| formula | space group | functional | remark | magnetic moment [μB per formula unit] |
|---|---|---|---|---|
| YRh2Si2 | I4/mmm | PBEsol | - | 0.00 |
| PbHgF4 | Fddd | r²SCAN | - | 0.00 |
| LiCu7Mo3O16(ClO4) | P1 | HSE06 | the magnetic order is undecided | 1.00 |
| In3ICl2 | No. 63 | r²SCAN+rVV10 | - | 0.00 |
| Hf2NbN2 | No. 139 | r²SCAN | - | 0.00 |
| Sc2FeCo3 | No. 194 | PBEsol+SOC | - | 3.97 |
| K4Sc14S21 | C2/m | r²SCAN | - | 0.00 |
| Mg2PtIn2 | No. 224 | PBE | - | 0.00 |
| LaCeIr4 | R-3m | r²SCAN | - | 0.70 |
| MgSnS3 | No. 148 | r²SCAN+rVV10 | - | 0.00 |
| Ce2Pt4ZnSn3 | No. 115 | LDA | another spin order may be lower | 1.60 |
| Zn12GaAl3Sb8Te10 | No. 4 | r²SCAN+rVV10 | - | 0.00 |
| TlGdCuI5 | C2/c | r²SCAN | the magnetic order is undecided | 7.00 |
| LuVO3 | Pnma | r²SCAN | - | 2.0 |
| RbBa2Nb3O10 | Amm2 | r²SCAN | - | 0.00 |
| Cs4Sn2Ge7 | No. 42 | HSE06 | - | 0.00 |
| ScGaO3 | No. 221 | r²SCAN | - | 0.00 |
| VMoS2Te2 | No. 156 | PBE+D3(BJ) | another spin order may be lower | 0.75 |
| Sc2Fe2GeSiB | Cm | r²SCAN | - | 0.11 |
| Rh2OS2 | R3m | r²SCAN+rVV10 | - | 0.00 |
| TiSnBO3N | P3 | r²SCAN | - | 0.00 |
| Mg2Co2SnGe | P4/nmm | r²SCAN | - | 0.00 |
| Sc5TiN6 | No. 12 | r²SCAN | - | 0.00 |
| quadruple perovskite CaCu3Mn4O12 | - | LDA | - | 9.10 |